tetragonal NbTiSi (I4/mmm) | PET-OMat-S (machine-learned potential) | frequency of the lowest Γ-point optical mode (negative values denote imaginary frequencies): 132.0 cm^-1
CsVOBr2Cl2 (C2) | WC (remark: doubtful: the cell and its end members may not have kept one structure) | energy relative to the composition-weighted average of CsVOCl4 and CsVOBr4 in their C2 forms: -0.357 meV/atom
hexagonal Ti2CrB6 (P6/mmm) | DFT (r2SCAN) | mean Ti Bader volume: 8.2 Å³ | mean Cr Bader volume: 8.8 Å³ | mean B Bader volume: 8.2 Å³
Al2SbP (I-42d) | r²SCAN+rVV10 | shear modulus G: 40.7 GPa | elastic modulus (E): 103 GPa | Poisson's ratio (μ): 0.26 | density: 3.52 g/cm^3 | K: 72.5 GPa | universal anisotropy index (5G_V/GR + KV/KR − 6): 0.50
tetragonal VPd8 (I4/mmm) | DFT (r2SCAN) | shear modulus G: 63.7 GPa | elastic modulus (E): 171 GPa | Poisson's ratio (μ): 0.34 | density: 11.4 g/cm^3 | K: 181 GPa | universal anisotropy index (5G_V/GR + KV/KR − 6): 1.2
cubic CaLaO2 (Fd-3m) | DFT (r2SCAN) | magnetic moment: 0.00 μB per atom
orthorhombic CaPtIn2 (Cmcm) | DFT (r2SCAN) | mean Bader effective charge QB of Ca: 1.40 e | mean Bader effective charge QB of Pt: -1.59 e | mean Bader effective charge QB of In: 0.10 e
tetragonal AgMg2GaTe4 (I-42m) | HSEsol | magnetic moment: 0.00 μB per atom
tetragonal LiCa2PSe (P4/mmm), biaxially strained by -3% in the (001) plane | evGW0@r²SCAN | theoretical band gap: 2.82 eV
Fm-3m Na2Se(110)/F-43m CdTe(110) interface | r²SCAN+rVV10 | work of separation W_sep: 0.776 J/m2 | d_min (film–substrate): 2.71 Å | interface dipole (ID): -1.36 eV
C14H16CdN10O8 (P-1) | r²SCAN+rVV10 | E_above_hull: 206 meV/atom | energy of cohesion: 4.81 eV per atom | density: 2.01 g/cm^3
monoclinic HfTiTe4 (P2/m) | r²SCAN+rVV10 | theoretical E_gap with SO coupling: 0.00 eV
BaCu2S2 (I4/mmm), holes | r²SCAN + SOC (remark: The undoped crystal's own electrons and holes change the coefficient by 10 μV/K or more up to 10¹⁸ per cm³ at 600 K and up to 10¹⁹ at 900 K, and the second set's often at heavier doping and lower temperature too. Those values, of which some even have their sign reversed, hang on the gap, and on giving electrons and holes the same relaxation time. r2SCAN usually makes a gap too narrow. HSE06 gives these bands a gap of 1.45 eV) | (PF/τ)_max (300 K): 22 ×10¹⁰ W/(m K² s) | (PF/τ)_max (600 K): 49 ×10¹⁰ W/(m K² s) | (PF/τ)_max (900 K): 65 ×10¹⁰ W/(m K² s)
MgSiP2 (Pna21), Li on Mg's site | r²SCAN with HSE06 band edges (remark: further charges may be stable) | acceptor ionization energy (0/-): 0.32 eV | E_CBM - E(0/-): 2.23 eV
monoclinic FeGaF5 (C2/m) | r²SCAN+U | K/G: 1.34 | P-wave velocity VP: 4.97 km/s | transverse elastic wave velocity vt: 3.04 km/s | average sound velocity: 3.36 km/s | Debye characteristic temperature: 430 K | theoretical minimum κL: 1.1 W m-1 K-1
cubic Ga8BiAs7 (F-43m), negative charge carriers (e⁻) | r²SCAN + SOC (remark: The undoped crystal's own electrons and holes change the coefficient by 10 μV/K or more up to 10¹⁸ per cm³ at 300 K, up to 10¹⁸ at 600 K and up to 10¹⁹ at 900 K, and the second set's often at heavier doping and lower temperature too. Those values hang on the gap, and on giving electrons and holes the same relaxation time. r2SCAN can close a real gap) | S (300 K, doping 1e+18 cm⁻³): -87 μV K⁻¹ | S (300 K, doping 1e+19 cm⁻³): -45 μV K⁻¹
orthorhombic Rb7H5Se (Cmcm) | r²SCAN+rVV10 | electron effective mass: 1.60 m₀
orthorhombic Gd2SnS5 (Pbam) | DFT (r2SCAN) | one-dimensional r.m.s. amplitude of vibration of gadolinium atoms at 0 K: 0.035 Å | one-dimensional r.m.s. amplitude of vibration of tin atoms at 0 K: 0.036 Å | one-dimensional r.m.s. amplitude of vibration of sulfur atoms at 0 K: 0.050 Å
monoclinic SrSnI4 (C2/m) | r²SCAN+rVV10 | valence-band hole effective mass at an angle of 11° to the reciprocal axis c*: 0.71 m₀ | b-axis hole effective mass: 0.86 m₀ | effective mass of holes at 11° to the a-axis: 2.4 m₀
orthorhombic Zr3SnS (Pnma) | DFT (r2SCAN) | resistivity–mean free path product along the worst axis: 43.8 ×10⁻¹⁶ Ω m²
triclinic C6H16Al2Cl4N2 (P-1), +0.5% [010] uniaxial strain | HSE06+BSE | binding energy of the lowest Q = 0 exciton: 1.713 eV | energy of the first bright exciton: 5.814 eV | n(589 nm) with excitonic effects: 1.693
rhombohedral Rb3K3PbBr8 (R-3m) | r²SCAN+rVV10 | DOS effective mass md* of the conduction band: 1.0 m₀ | NC (300 K): 2.6e+19 cm⁻³ | energy of the next conduction band above the lowest one: 0.42 eV | hole effective mass: 5.0 m₀ | hole DOS mass mdh: 10 m₀ | effective valence band density of states (300 K): 8e+20 cm⁻³
monoclinic Ca2PbSnO6 (P2_1/c) | DFT (r2SCAN) | maximum zone-centre vibrational frequency of the computational cell: 663.6 cm^-1
orthorhombic Hf2Zn2Sn (Cmmm) | DFT (r2SCAN) | Hf 5d electron count per atom (filled states): 3.5 | centroid of the occupied Hf 5d PDOS (EF = 0): -2.29 eV | Zn 3d electron count per atom (filled states): 9.9 | centroid of the occupied Zn 3d PDOS (EF = 0): -7.75 eV | Sn 5s electron count per atom (filled states): 1.3 | centroid of the occupied Sn 5s PDOS (EF = 0): -8.53 eV
ZrPd4Pt (Cmmm) | DFT (r2SCAN) | mean Zr Bader volume: 11.9 Å³ | mean Pd Bader volume: 16.0 Å³ | mean Pt Bader volume: 18.6 Å³
a-ZrO2–crystalline Zr3VN4 interface | r²SCAN with HSE06 band edges (remark: a learned potential made the glass; doubtful) | Schottky barrier to the valence band: 4.238 eV
Mg3FeRh4 (Pmmm) | DFT (r2SCAN) | Fe 3d electron count per atom (filled states): 6.4 | centroid of the occupied Fe 3d PDOS (EF = 0): -3.65 eV | Rh 4d electron count per atom (filled states): 8.7 | centroid of the occupied Rh 4d PDOS (EF = 0): -2.03 eV
2H-copper(I) aluminate | DFT (r2SCAN) | mean linear thermal expansion coefficient at 300 K within the full quasi-harmonic approximation (r2SCAN): 6.5 ppm/°C | absolute ratio of negative- to positive-Grüneisen mode contributions to thermal expansion at 300 K, calculated with r²SCAN: 2 % | r²SCAN coefficient of thermal expansion along the direction of lowest expansion at 300 K: 2.1 ppm/°C | largest principal thermal expansion coefficient at 300 K calculated with r2SCAN: 8.4 ppm/°C [measured: CuAlO2 (delafossite, R-3m): linear thermal expansion coefficient 11 10⁻⁶/K (along a)]
monoclinic Mg5SnO4(BO3)2 (C2/m) | DFT (r2SCAN) | E_above_hull: 0.0 meV/atom | energy of cohesion: 5.68 eV per atom | density: 3.96 g/cm^3 | DFT+SOC formation energy: -2.757 eV per atom
tetragonal Pb3SnSe4 (I4/mmm) | TM | formation energy: -0.53 eV per atom
orthorhombic V4ZnGa3 (Pmna) | DFT (r2SCAN) | Zn-site Vzz: -6.34 ×10²¹ V/m² | EFG asymmetry parameter η at the Zn site: 0.42 | modulus of the zinc nuclear quadrupole coupling e²Qq/h: 18.7 MHz | Zn NQR frequency ν_NQR (highest line): 5.43 MHz
orthorhombic Ta2NbSi (Ama2), biaxially strained by +0.5% in the (010) plane | r²SCAN+rVV10 | theoretical band gap: 0.00 eV